Calculated properties

Q: What does r²SCAN with HSE06 band edges give for the point defect N_{O} in AgLa2P2O (C2/m) (growth conditions giving the lowest defect formation energy)?
A: The energy of formation for net charge 0 with the electron chemical potential at the VBM is 1.28 eV and the energy of formation for net charge -1 with the electron chemical potential at the VBM is 1.29 eV.

Task: estimate the r²SCAN with HSE06 band edges result for Si vacancy in Cd3SiO5 (P4/nmm) (in the growth that favours it most) (remark: further charges may be stable).
Answer: energy of formation for net charge +4 with the electron chemical potential at the VBM 1.57 eV, energy of formation for net charge +3 with the electron chemical potential at the VBM 1.72 eV, energy of formation for net charge +2 with the electron chemical potential at the VBM 2.33 eV, energy of formation for net charge +1 with the electron chemical potential at the VBM 3.84 eV, energy of formation for net charge 0 with the electron chemical potential at the VBM 5.53 eV and energy of formation for net charge -1 with the electron chemical potential at the VBM 7.92 eV